{"compound": "cubic rhenium trioxide", "space_group": "#221", "experiment": "shear modulus = 110.4 GPa (cubic, 300 K, Hill average from single-crystal elastic constants, ultrasonic pulse)", "method": "DFT-PBE", "G-modulus [GPa]": 129, "Young's modulus [GPa]": 329}
{"compound": "Cs₃Mn₂GeCl₉", "space_group": "#164", "method": "r2SCAN+rVV10", "DOS effective mass of electrons mde [m0]": 2.64, "electron effective mass in the lightest direction [m0]": 1.08, "effective electron mass mn* in the direction of largest mass [m0]": 1.36, "energy of the next band above the CBM at the same k-point, relative to the CBM [eV]": 0.36, "hole density-of-states effective mass [m0]": 1.81, "hole effective mass in the lightest direction [m0]": 0.91}
{"compound": "MnBr₂ (manganese(II) bromide)", "space_group": "#60", "method": "r2SCAN+U+rVV10", "V/N [Å³/atom]": 25.9}
{"compound": "Sr₂HfMnO₆", "space_group": "#123", "method": "PW91", "remark": "not the ground state", "maximum local spin moment [Bohr magnetons]": 2.647}
{"compound": "NdMg₃", "space_group": "#166", "system": "no spin", "method": "DFT-PBE", "ΔHf [eV per atom]": -0.09}
{"compound": "Rb2PbGeBr6", "space_group": "Pc", "method": "hybrid DFT (HSE06)", "theoretical bandgap energy [eV]": 3.25}
{"compound": "Cu₃NbSe₄ (copper niobium selenide)", "space_group": "#121", "method": "hybrid DFT (HSE06)", "magnetic moment per atom [Bohr magnetons per atom]": 0.00}
{"compound": "MoSTe", "space_group": "#186", "system": "two-dimensional crystal, 3 layers", "method": "DFT (LDA)", "cleaving energy [J m⁻²]": 0.53}
{"compound": "rhombohedral LaCuO₃", "method": "DFT-PBEsol", "magnetic moment per atom [Bohr magnetons per atom]": 0.00}
{"compound": "DyPd₂Ga₃", "space_group": "#191", "method": "DFT (r2SCAN)", "G-modulus [GPa]": 60, "Young's modulus [GPa]": 156}
{"compound": "Co3V3O8", "space_group": "R-3m", "method": "DFT (r2SCAN)", "theoretical bandgap energy [eV]": 0.30}
{"compound": "NaPaXe₂Cl₆", "space_group": "#225", "method": "r2SCAN+rVV10", "ρ [g/cm³]": 3.73, "atomization energy per atom [eV per atom]": 3.34}
{"compound": "BaPbZr₂O₆", "space_group": "#146", "method": "hybrid DFT (HSE06)", "V/N [Å³/atom]": 14.7}
{"compound": "Cs₂SnBr₂Cl₄", "space_group": "#139", "method": "DFT-PBEsol", "mean electronic dielectric constant ε∞": 3.174, "directionally averaged long-wavelength refractive index": 1.782}
{"compound": "Li₂MnWO₆", "space_group": "#148", "method": "DFT (r2SCAN)", "ρ [g/cm³]": 6.11, "atomization energy per atom [eV per atom]": 5.38}
{"compound": "ZrGa2Al", "space_group": "Fm-3m", "method": "DFT (r2SCAN)", "density of states within about 0.2 eV of the Fermi energy [states/eV per atom]": 0.846, "mean carrier speed at the Fermi energy [10⁵ m/s]": 4.980, "direction-averaged Drude plasma frequency [eV]": 6.308, "(ρλ)_avg over directions [10⁻¹⁶ Ω m²]": 7.914}
{"compound": "Na2Pb2Te3", "space_group": "R-3m", "method": "DFT (r2SCAN)", "V/N [Å³/atom]": 33.5}
{"compound": "4H-tin disulfide", "system": "two-dimensional crystal, 4 layers", "experiment": "SnS2 (P-3m1): surface electron affinity = 4.24 eV", "method": "DFT (LDA)", "remark": "doubtful", "surface electron affinity [eV]": 5.69}
{"compound": "Li₅Fe₃F₁₂", "space_group": "#1", "method": "r2SCAN+U", "ρ [g/cm³]": 3.53, "energy relative to competing phases [meV/atom]": 35}
{"compound": "BaCu", "space_group": "#194", "method": "r2SCAN+D4", "theoretical bandgap energy [eV]": 0.00}
{"compound": "HfMoN₂", "space_group": "#187", "system": "on the lattice of HfNbN2", "method": "PET-OMAD-S (machine-learned potential)", "softest optical mode frequency at q = 0 (negative if unstable) [cm-1]": 102.5}
{"compound": "Na₃VO₄ (sodium orthovanadate)", "space_group": "#121", "method": "r2SCAN+D3", "magnetic moment per atom [Bohr magnetons per atom]": 0.00}
{"compound": "spinel sodium tungstate", "system": "element: Na, temperature: 600, vacancies: 2", "method": "PET-MAD corrected by r2SCAN, by classical dynamics", "activation energy for Na diffusion with 2% Na vacancies from MD with a DFT-corrected potential [eV]": 0.44}
{"compound": "KNaB₂C₂N₂H₆", "space_group": "#164", "method": "hybrid DFT (HSE06)", "ΔHf [eV per atom]": -0.28}
{"compound": "Hf₃W₂NiSi₃", "space_group": "#38", "method": "DFT (r2SCAN)", "V/N [Å³/atom]": 15.8}
{"compound": "InTe (indium monotelluride)", "space_group": "#160", "system": "two-dimensional crystal, 2 layers", "method": "DFT-PBE", "remark": "doubtful: it includes the strain energy of another functional's geometry", "cleaving energy [J m⁻²]": -0.04}
{"compound": "CdFe₂SiN₄", "space_group": "#31", "method": "DFT (r2SCAN)", "ρ [g/cm³]": 5.49, "energy relative to competing phases [meV/atom]": 60, "atomization energy per atom [eV per atom]": 4.66}
{"compound": "GdFe2H6", "space_group": "F-43m", "method": "DFT (r2SCAN)", "ρ [g/cm³]": 6.31, "energy relative to competing phases [meV/atom]": 76, "atomization energy per atom [eV per atom]": 3.26}
{"compound": "LaCrS₃", "space_group": "#62", "method": "r2SCAN+rVV10", "magnetic moment per atom [Bohr magnetons per atom]": 0.00}
{"compound": "YScGe", "space_group": "R3m", "method": "DFT (r2SCAN)", "ρ [g/cm³]": 4.18, "energy relative to competing phases [meV/atom]": 362, "atomization energy per atom [eV per atom]": 4.50, "DOS at the Fermi level [per eV per atom]": 0.69}
{"compound": "HfZrSe₄S₂", "space_group": "#6", "method": "r2SCAN, of the electrons alone", "RI": 3.032, "optical anisotropy Δn": 1.028}
{"compound": "delafossite CuAlO2", "space_group": "R-3m", "method": "WC", "theoretical bandgap energy [eV]": 1.99}